Calculated properties

crystal & theory & remark & result \\
\hline
AgZn with Pt on 1 of 10 Ag sites & DFT (r2SCAN) & - & (V_compound − V_elements)/V_elements -2.43 %; enthalpy of formation from the elements -0.0948 eV/atom; energy relative to competing phases 0.0044 eV/atom \\
In-alloyed AuZn3 (In site fraction 7/24 on the Zn sublattice) & DFT (r2SCAN) & it fails the test of stability & (V_compound − V_elements)/V_elements 0.786 %; enthalpy of formation from the elements -0.124 eV/atom; energy relative to competing phases 0.079 eV/atom \\
solid Pd2Sb & DFT (r2SCAN) & - & (V_compound − V_elements)/V_elements -14.1 %; enthalpy of formation from the elements -131.7 kJ/mol; energy relative to competing phases -0.39 kJ/mol; modulus of elasticity 115 GPa; inverse volume compressibility 137 GPa; G 42 GPa \\
Au2Bi & DFT (r2SCAN) & - & (V_compound − V_elements)/V_elements -10.1 %; enthalpy of formation from the elements 5.16 kJ/mol; energy relative to competing phases 5.1 kJ/mol \\
Cu9Ga4:Pt,Sb (11 Pt_Cu per 36 Cu sites, 2 Sb_Ga per 16 Ga sites) & DFT (r2SCAN) & - & (V_compound − V_elements)/V_elements -9.24 %; enthalpy of formation from the elements -0.2822 eV/atom; energy relative to competing phases 0.0496 eV/atom \\
Bi-alloyed Cu3Al (Bi site fraction 2/6 on the Al sublattice) & DFT (r2SCAN) & it fails the test of stability & (V_compound − V_elements)/V_elements -7.28 %; enthalpy of formation from the elements -0.0287 eV/atom; energy relative to competing phases 0.1059 eV/atom \\
Cu-alloyed Ni3Sn2 (Cu site fraction 1/12 on the Ni sublattice) & DFT (r2SCAN) & - & (V_compound − V_elements)/V_elements -13.9 %; enthalpy of formation from the elements -0.251 eV/atom; energy relative to competing phases 0.0031 eV/atom \\
Bi-alloyed Ni3In7 (Bi site fraction 1/14 on the In sublattice) & DFT (r2SCAN) & - & (V_compound − V_elements)/V_elements -10.82 %; enthalpy of formation from the elements -0.1540 eV/atom; energy relative to competing phases 0.0255 eV/atom \\
CuGa2:Pt,In (1 Pt_Cu per 7 Cu sites, 3 In_Ga per 14 Ga sites) & DFT (r2SCAN) & - & (V_compound − V_elements)/V_elements -7.34 %; enthalpy of formation from the elements -0.117 eV/atom; energy relative to competing phases 0.035 eV/atom \\
solid Cu10Sb3 & DFT (r2SCAN) & - & (V_compound − V_elements)/V_elements -11.7 %; enthalpy of formation from the elements 108.0 kJ/mol; energy relative to competing phases 108 kJ/mol \\
solid CuGa2 & DFT (r2SCAN) & - & (V_compound − V_elements)/V_elements -8.57 %; enthalpy of formation from the elements -22.68 kJ/mol; energy relative to competing phases -6.27 kJ/mol; modulus of elasticity 113.200 GPa; inverse volume compressibility 95.4 GPa; G 43.4 GPa \\
Pt-alloyed CoSn2 (Pt site fraction 3/8 on the Co sublattice) & DFT (r2SCAN) & it fails the test of stability & (V_compound − V_elements)/V_elements -14.9 %; enthalpy of formation from the elements -0.119 eV/atom; energy relative to competing phases 0.086 eV/atom \\
AgIn2:Cu,Sn (2 Cu_Ag per 8 Ag sites, 2 Sn_In per 16 In sites) & DFT (r2SCAN) & - & (V_compound − V_elements)/V_elements -4.83 %; enthalpy of formation from the elements -0.0312 eV/atom; energy relative to competing phases 0.0102 eV/atom \\
Ni3In with Sb on 2 of 6 In sites & DFT (r2SCAN) & - & (V_compound − V_elements)/V_elements -15.7 %; enthalpy of formation from the elements -0.0802 eV/atom; energy relative to competing phases 0.036 eV/atom \\
Pd7Ga3 & DFT (r2SCAN) & - & (V_compound − V_elements)/V_elements -9.57 %; enthalpy of formation from the elements -580 kJ/mol; energy relative to competing phases 1.4 kJ/mol; modulus of elasticity 148 GPa; inverse volume compressibility 166 GPa; G 55 GPa \\
solid Ni3Ga4 & DFT (r2SCAN) & - & (V_compound − V_elements)/V_elements -15.8 %; enthalpy of formation from the elements -275.8 kJ/mol; energy relative to competing phases 7.7 kJ/mol \\
Ni-alloyed Au4Al (Ni site fraction 8/16 on the Au sublattice) & DFT (r2SCAN) & it fails the test of stability & (V_compound − V_elements)/V_elements -3.59 %; enthalpy of formation from the elements -0.205 eV/atom; energy relative to competing phases 0.10 eV/atom \\
Bi-alloyed Cu5Sn4 (Bi site fraction 1/12 on the Sn sublattice) & DFT (r2SCAN) & - & (V_compound − V_elements)/V_elements -6.69 %; enthalpy of formation from the elements -0.0149 eV/atom; energy relative to competing phases 0.0274 eV/atom \\
Ag-alloyed AuAl2 (Ag site fraction 3/7 on the Au sublattice) & DFT (r2SCAN) & - & (V_compound − V_elements)/V_elements 11.0 %; enthalpy of formation from the elements -0.274 eV/atom; energy relative to competing phases 0.0092 eV/atom \\
Cu10Sn3:Co,Al (6 Co_Cu per 20 Cu sites, 3 Al_Sn per 6 Sn sites) & DFT (r2SCAN) & it fails the test of stability & (V_compound − V_elements)/V_elements -5.24 %; enthalpy of formation from the elements -0.01024 eV/atom; energy relative to competing phases 0.12 eV/atom \\
Ni3In7 with Sn on 4 of 14 In sites & DFT (r2SCAN) & - & (V_compound − V_elements)/V_elements -10.5 %; enthalpy of formation from the elements -0.171 eV/atom; energy relative to competing phases 0.0081 eV/atom \\
Au3In with Cu on 9 of 18 Au sites & DFT (r2SCAN) & - & (V_compound − V_elements)/V_elements -6.73 %; enthalpy of formation from the elements -0.0949 eV/atom; energy relative to competing phases 0.053 eV/atom \\
Co-alloyed NiGa (Co site fraction 1/10 on the Ni sublattice) & DFT (r2SCAN) & - & (V_compound − V_elements)/V_elements -19.7 %; enthalpy of formation from the elements -0.343 eV/atom; energy relative to competing phases 0.044 eV/atom \\
Ag-alloyed Au2Al (Ag site fraction 2/16 on the Au sublattice) & DFT (r2SCAN) & - & (V_compound − V_elements)/V_elements -2.89 %; enthalpy of formation from the elements -0.297 eV/atom; energy relative to competing phases 0.0081 eV/atom \\